First-principles data

crystal; space group; functional; result
Ta2MoSi2; P4/mbm; mBEEF; "unit cell volume 148.4 Å³; number of formula units Z 2; volume per atom 14.84 Å³"
Y4SeTe2; R-3m; r2SCAN+D3(BJ)-ATM; "unit cell volume (hexagonal axes) 602.7 Å³; number of atoms in the cell 21"
CsNi2Te2; I4/mmm; r²SCAN; "unit cell volume 271.0 Å³; number of formula units Z 2; volume per atom 27.10 Å³"
AuIn2; P-3m1; AM05; "unit cell volume 67.51 Å³; number of formula units Z 1"
Sn2LaTaO6; R-3; MACE-MPA-0+D3(BJ) (machine-learned potential); unit cell volume (hexagonal axes, 30 atoms) 465.7 Å³
half-Heusler MgCuSb; -; r²SCAN; unit cell volume (12 atoms) 236.6 Å³
ScZrTc4; F-43m; r²SCAN; "unit cell volume 405.1 Å³; number of atoms in the cell 24"
ordered YSc0.5In0.5N2; P4mm; SCAN; "unit cell volume 107.3 Å³; number of atoms in the cell 8"
ScRu4Ge3; I4/mmm; r²SCAN; unit cell volume (16 atoms) 224.6 Å³
CsNi2In9; P6/mmm; r2SCAN+rVV10; "unit cell volume 288.7 Å³; number of atoms in the cell 12; volume per atom 24.06 Å³"
BaCuTeF; P4/nmm; PBE+D3; "unit cell volume 179.2 Å³; number of atoms in the cell 8"
orthorhombic ruthenium diboride; -; r²SCAN; unit cell volume (6 atoms) 53.76 Å³